With rev-vdW-DF2, we obtain for tetragonal LaPtGe2Si (I4mm, tetragonal) a formation energy per atom of -0.73 eV per atom.
With r2SCAN, we obtain for orthorhombic BaMnO2Se (Cmcm, orthorhombic) a centroid of the Ba-projected phonon DOS of 93 cm⁻¹, a centroid of the Mn-projected phonon DOS of 298 cm⁻¹, a centroid of the O-projected phonon DOS of 415 cm⁻¹ and a centroid of the Se-projected phonon DOS of 127 cm⁻¹.
With HSE06, we obtain for monoclinic potassium titanium oxide K6Ti2O7 (P21/c, monoclinic) a calculated smallest valence-to-conduction band separation at the same k-point of 5.04 eV and a calculated E_gap with SO coupling of 5.03 eV.
With r²SCAN+rVV10, we obtain for Al0.75Sr0.15La0.1O0.773N0.435 glass (remark: a learned potential made the glass; this method failed its lab check; its conductivities tend to be low) a diffuson thermal conductivity (Allen-Feldman) at room temperature of 0.948 W m⁻¹ K⁻¹ and a Dth at room temperature of 0.436 mm²/s.
Calculations on RbHB2P2O9 (P21/c) (at 300 K) with r2SCAN yield a κL along b in a single 100 nm grain of 1.1 W m⁻¹ K⁻¹.
With r²SCAN+rVV10 with HSE06 band edges, we obtain for a cubic Nb3Au(100) contact on cubic PbTe(100) (remark: this method failed a lab check: a barrier's change between two metals on one substrate) a hole injection barrier of 0.585 eV.
Calculations on BaAl(BO3)F2 (P-62c) with r2SCAN yield a root-mean-square displacement of Ba along one axis at 0 K of 0.038 Å, a root-mean-square displacement of Al along one axis at 0 K of 0.045 Å, a root-mean-square displacement of B along one axis at 0 K of 0.052 Å, a root-mean-square displacement of O along one axis at 0 K of 0.057 Å and a root-mean-square displacement of F along one axis at 0 K of 0.065 Å.
With HSE06, we obtain for LiMg2AlTe4 (I-42m) (at 1.5 GPa) a calculated smallest valence-to-conduction band gap at the same k-point of 3.237 eV.
With r²SCAN+U, we obtain for Co3V2O8 (Cmc21) a Curie point of 20 K, a mean-field transition temperature TMF of 32 K, a TCW of 31 K, an energy span of the magnon dispersion of 9.4 meV, a spin-wave exchange stiffness D of 10 meV Å² and an A_exch of 0.26 pJ/m. In the lab, Co3V2O8 (kagomé staircase, Cmce) shows a Curie-Weiss temperature of 14 K.
Calculations on rhombohedral bismuth manganese titanium oxide Bi2MnTiO6 (R3, rhombohedral) with r²SCAN+U yield a vibrational free energy F_vib at T = 50 K of 54 meV per atom, a vibrational free energy F_vib at T = 100 K of 52 meV per atom, a vibrational free energy F_vib at T = 200 K of 39 meV per atom, a vibrational free energy F_vib at T = 298 K of 18 meV per atom, a vibrational free energy F_vib at T = 600 K of -85 meV per atom and a vibrational free energy F_vib at T = 1000 K of -278 meV per atom.
Calculations on tetragonal europium ruthenium silicide EuRu2Si2 (I4/mmm, tetragonal) with r2SCAN yield a logarithmic volume derivative of the magnetic moment of -0.04 and a modulus of hydrostatic compression of 107 GPa.
Calculations on the orthorhombic MgPb2SSe2(100) surface (Imm2, orthorhombic) (film thickness 4.1 Å) with HSE06 yield a calculated electronic band gap of 2.60 eV.
With r2SCAN, we obtain for tetragonal Ti2IrPtCu2In2 (P-4m2, tetragonal) a dNN(Ti–Cu) of 2.70 Å, a dNN(Ti–Ir) of 2.70 Å, a dNN(Cu–In) of 2.72 Å and a dNN(Pt–In) of 2.72 Å.
With r²SCAN+rVV10 with HSE06 band edges, we obtain for Cd_i in rhombohedral cadmium zinc selenide Cd4ZnSe5 (R3m, rhombohedral) (remark: further charges may be stable) a charge-state transition level (2+/+) referenced to the VBM of 1.51 eV, a charge-state transition level (2+/+) under the CBM of 0.06 eV, a charge-state transition level (+/0) referenced to the VBM of 1.55 eV and a charge-state transition level (+/0) under the CBM of 0.02 eV.
Calculations on Mg2Pd8Bi (C2/m) with r2SCAN yield a formation energy per atom of -0.41 eV per atom.
With r²SCAN+U, we obtain for Li2RuWO6 (R3) a density of 6.57 g cm⁻³, a decomposition energy ΔEd (compound minus competing phases) of 79 meV per atom and a D(EF) of 0.22 per eV per atom.
Calculations on orthorhombic CsBF4 (Pnma, orthorhombic) with r2SCAN yield a vibrational free energy F_vib at T = 50 K of 70 meV per atom, a vibrational free energy F_vib at T = 100 K of 64 meV per atom, a vibrational free energy F_vib at T = 200 K of 45 meV per atom, a vibrational free energy F_vib at T = 298 K of 18 meV per atom, a vibrational free energy F_vib at T = 600 K of -100 meV per atom and a vibrational free energy F_vib at T = 1000 K of -310 meV per atom.
With r2SCAN, we obtain for hexagonal yttrium palladium germanide YPd6Ge4 (P-6m2, hexagonal) a mean interband ε″ (800–2500 nm) of 35.
Calculations on TaSi2 on Si(111), with segregated Ga with r2SCAN yield an interfacial energy γ of 1.74 J/m².
Calculations on trigonal CaHfTeO6 (P-31c, trigonal) with r2SCAN (remark: without LO-TO splitting) yield a highest phonon wavenumber at q = 0 (without LO–TO splitting) of 691 cm⁻¹.
With r2SCAN, we obtain for the stannite-type Cu2HgGeS4(101) surface (half a layer of Hg termination above S) a scalar surface stress ½ Tr f (positive if tensile) of -0.3 N/m.
Calculations on monoclinic sodium lead oxide Na5PbO5 (C2/m, monoclinic) with r2SCAN yield a mean Bader charge on sodium atoms of 0.85 e, a mean Bader charge on lead atoms of 2.02 e and a mean Bader charge on oxygen atoms of -1.26 e.
With r2SCAN, we obtain for orthorhombic promethium uranium oxide Pm2UO6 (Immm, orthorhombic) (remark: 4f levels left out) an E_hull of 0.0 meV per atom and a density of 8.62 g cm⁻³.
Calculations on tetragonal palladium selenide Pd15Se2 (P-4m2, tetragonal) with r²SCAN+rVV10 (remark: with most of the surface rearranged) yield a surface energy weighted by Wulff facet area fractions of 1.04 J/m², a Wulff area ratio A_{hkl}/A_total for the dominant form of 50 %, a flatness of the equilibrium crystal habit of 2.55, an elongation ratio of the Wulff shape of 1, a degree of sphericity of the equilibrium crystal habit of 0.81 and a ΔEf (5 nm particle) of 0.099 eV per atom.